DFT results

orthorhombic SrCuScS₃ [Cmcm, #63]
functional: DFT (r2SCAN)
modulus of the copper nuclear quadrupole coupling e²Qq/h: 4.70 MHz
Cu NQR frequency ν_NQR (highest line): 2.60 MHz
main component V_zz of the EFG tensor at Sc: 0.76 ×10²¹ V/m²
asymmetry parameter of the electric field gradient at Sc: 0.12
modulus of the scandium nuclear quadrupole coupling e²Qq/h: 4.06 MHz
Sc NQR frequency ν_NQR (highest line): 0.868 MHz

Ba2Mn(OH)6 [P21/c]
functional: r²SCAN+U
distance between the nearest oxygen and hydrogen atoms: 0.97 Å
distance between the nearest manganese and oxygen atoms: 2.13 Å
distance between the nearest barium and oxygen atoms: 2.69 Å

Pr2Mn3CoGe4 [P-4m2]
functional: PBEsol+DMFT at 600 K with a fixed double counting
remark: 4f levels left out
share of the density of states projected onto magnetic ions at the poorer gap edge in dynamical mean-field theory (0 if there is no gap or a wide band sets it): 0.00 %

monoclinic Sr₂Sc₃InO₈ [Cm, #8], under biaxial strain of +2.25% in the (100) plane
functional: DFT (PBEsol)
E_strained − E_unstrained: 10.07 meV atom⁻¹
avg. in-plane stress (+ = tension): 5.536 GPa

monoclinic Cs₂Fe(CO₃)₂ [C2/m, #12]
functional: r²SCAN+U
volume per atom: 15.5 Å3/atom

cubic Ra₂ScPuO₆ [Fm3̄m, #225]
functional: DFT (r2SCAN)
electron density-of-states effective mass: 19 m_e
effective density of states at the conduction band edge at 300 K: 2.1e+21 cm^-3
ΔE to next CB (same spin): 0.59 eV
effective mass of holes: 7.5 m_e
density of states effective mass of holes: 9.0 m_e
effective density of states in the valence band at 300 K: 6.8e+20 cm^-3

Ba2AgAu3 [Fmmm]
functional: DFT (r2SCAN)
E_f: -0.70 eV per atom

monoclinic Cr₅Ni₅Rh₂ [C2/m, #12]
functional: DFT (r2SCAN)
partial DOS of Cr 3d states at E_F per eV and Cr atom: 1.04
partial DOS of Ni 3d states at E_F per eV and Ni atom: 1.05
partial DOS of Rh 4d states at E_F per eV and Rh atom: 0.90

orthorhombic Mn₅AgAs₂ [Pmmn, #59]
functional: r²SCAN+rVV10
volume per atom: 15.6 Å3/atom

hexagonal AuZn₅ [P6̄2m, #189]
functional: DFT (LDA)
mean density of states in a window of roughly ±0.2 eV centred on E_F: 0.165 states/eV per atom

SrZn2N2 [P-3m1], electrons
functional: HSE06+SOC
thermoelectric power (TEP) at 600 K with doping of 1e+18 per cubic centimetre: -354 μV K⁻¹
thermoelectric power (TEP) at 600 K with doping of 1e+19 per cubic centimetre: -170 μV K⁻¹
thermoelectric power (TEP) at 600 K with doping of 1e+20 per cubic centimetre: -54 μV K⁻¹

Hf₅Ge₃ contact on Si(001)
functional: r²SCAN with HSE06 band edges
electron Schottky barrier: 0.27 eV
hole Schottky barrier: 0.85 eV

tetragonal ZnAl₂GeN₄ [I4̄2m, #121]
functional: r²SCAN+rVV10
magnetic moment: 0.00 Bohr magnetons per atom

CaIr2Al9 [P6/mmm]
functional: DFT (r2SCAN)
Ir 5d orbital occupancy per atom: 8.2
band center ε_5d − E_F of occupied Ir states: -4.21 eV
Al 3p orbital occupancy per atom: 2.2
band center ε_3p − E_F of occupied Al states: -3.82 eV

K2NHS2O7 [P21/c]
functional: DFT (r2SCAN)
CBM effective mass: 1.30 m_e

triclinic Ca₄P₆O₁₉ [P1̄, #2], lanthanum replacing calcium (La_Ca), 2i site at (0.19, 0.01, 0.63)
functional: r²SCAN with HSE06 band edges
(2-/3-) defect level above the top of the valence band: 5.18 eV
(2-/3-) defect level below the bottom of the conduction band: 2.26 eV

tetragonal CaY₄ [I4/m, #87]
functional: DFT (r2SCAN)
bulk elastic modulus: 34 GPa

amorphous tungsten-oxygen (25 at.% W and 75 at.% O), chlorine replacing oxygen (Cl_O), average over sites
functional: hybrid DFT (HSE06)
remark: this method failed its lab check; a learned potential made the glass; the carrier often lies away from the defect
(0/1-) defect level above the top of the valence band: 3.46 eV
(0/1-) defect level below the bottom of the conduction band: 0.31 eV
(1+/1-) defect level above the top of the valence band: 3.37 eV
(1+/1-) defect level below the bottom of the conduction band: 0.40 eV

half-Heusler TaPtGa, uniaxially strained by -1% along [110]
functional: hybrid DFT (HSE06)
theoretical smallest valence-to-conduction band gap at the same k-point: 1.511 eV

monoclinic Cu₂Au₆Ge [C2/m, #12]
functional: DFT (r2SCAN)
ε′(633 nm): -13
imaginary part of the dielectric function at 633 nm: 11

NbReMo2Se8 [Pmm2]
functional: rVV10
bulk elastic modulus: 49 GPa

tetragonal Y₄NpS₅ [I4/mmm, #139]
functional: DFT (r2SCAN)
abs(m_spin) on Np (SOC): 3.40 Bohr magnetons

monoclinic OsSbS [P2₁/c, #14]
functional: r²SCAN+rVV10
shear modulus μ: 110 GPa
Young modulus: 271 GPa

ameghinite (NaB₃O₃(OH)₄)
functional: DFT (r2SCAN)
B/G: 2.04
longitudinal wave speed c_L: 5.36 km s⁻¹
shear wave velocity: 2.92 km s⁻¹
mean sound speed: 3.26 km s⁻¹
Debye temperature θ_D: 464 K
amorphous limit of the lattice thermal conductivity: 1.4 W/(m·K)

tetragonal Ra₂HfSe₂S₂ [I4/mmm, #139]
functional: r²SCAN+rVV10
distance between the nearest hafnium and sulfur atoms: 2.49 Å
distance between the nearest hafnium and selenium atoms: 2.70 Å
distance between the nearest radium and selenium atoms: 3.33 Å

orthorhombic Cd₂SnGeSb₄ [Ama2, #40]
functional: DFT (r2SCAN)
density ρ: 5.574 g/cm3
mean NN distance: 2.731 Å
cell length a: 9.186 Å
b-axis lattice constant: 9.124 Å
cell parameter along the c axis: 12.84 Å
average Sb-site bond length (4 nearest neighbors): 2.797 Å

triclinic Pr₂SiO₄(CN₂) [P1̄, #2]
functional: DFT (r2SCAN)
electronic contribution to the dielectric constant: 3.75
ionic part of the relative permittivity: 8.14
RI: 1.94
birefringence: 0.264
sub-gap reflectivity R: 0.102
electronic polarizability: 15.6 Å³ per formula unit

HfO2 [Pca21], Sr on Hf's site next to Ta on Hf's site
functional: hybrid DFT (HSE06)
remark: Sr_Hf–Ta_Hf(-7) may not be converged; some electrons of Sr_Hf–Ta_Hf(-7) may be the host's own
net magnetic moment of the defect with charge -7: 0 Bohr magnetons

rhombohedral Mg₄ZnS₅ [R3m, #160]
functional: r²SCAN+rVV10
lattice thermal conductivity along the most conductive direction at 300 K (BTE, r2SCAN): 20.30 W/(m·K)

monoclinic NiRu₃P₄ [Pm, #6]
functional: DFT (r2SCAN)
ε′(633 nm): 10
imaginary part of the dielectric function at 633 nm: 19

tetragonal Cu₂MnZrS₄ [I4̄2m, #121]
functional: r²SCAN shifted to the HSE06 gap
theoretical absorption onset energy minus bandgap: 0.15 eV
lowest photon energy with direct absorption coefficient α_dir ≥ 10 μm⁻¹: 2.76 eV
absorption coefficient at 589 nm from direct transitions: 0.00 per μm
theoretical maximum power conversion efficiency of a 0.5 μm thick solar cell from direct absorption: 12.3 %

tetragonal Mg₁₄ZnMnO₁₆ [P4/mmm, #123]
functional: r²SCAN+U
electron effective mass in the ab plane: 0.38 m_e
conduction-band effective mass along c: 0.37 m_e